Simulation summary

Calculations on HfCr₄Al₃ (space group P4/mmm, tetragonal) with HSE06 (remark: doubtful: it relaxed to a cell whose proportions differ from the given one's by over 8%; another spin order may be lower) yield a magnetic moment per formula unit of 12.58 μB.
With r²SCAN, we obtain for BeGaAlO₄ (space group Imma, orthorhombic) a magnetic moment per formula unit of 0.00 μB.
Calculations on CuAl₇Ti₈N₁₆ (space group P1̄, triclinic) with r²SCAN yield a magnetic moment per formula unit of 0.00 μB.
Calculations on PbSO3 (space group P21/m) with r²SCAN yield a magnetic moment per formula unit of 0.00 μB.
Calculations on MoF4 (space group Im-3m) with r²SCAN+U yield a magnetic moment per formula unit of 0.00 μB.
Calculations on AgGa2O3(OH) (space group Pmn21) with r²SCAN yield a magnetic moment per formula unit of 0.00 μB.
With r²SCAN, we obtain for In₇OsAs₈S₃₂ (space group C2, monoclinic) (remark: the magnetic order is undecided) a magnetic moment per formula unit of 1.00 μB.
Calculations on Rb₆MnP₄ (space group P6₃mc, hexagonal) with r²SCAN+rVV10 yield a magnetic moment per formula unit of 1.00 μB.
Calculations on YCuIn2 (space group I4/mmm) with r²SCAN+rVV10 yield a magnetic moment per formula unit of 0.00 μB.
With r²SCAN+U, we obtain for Mg₄FeO₅ (space group Cm, monoclinic) a magnetic moment per formula unit of 2.67 μB.
With r²SCAN+rVV10, we obtain for Zn₂TeS (space group I4̄2d, tetragonal) a magnetic moment per formula unit of 0.00 μB.
With r²SCAN, we obtain for Y₁₁Fe₁₂C₁₈ (space group Pmm2, orthorhombic) (remark: the magnetic order is undecided) a magnetic moment per formula unit of 20.15 μB.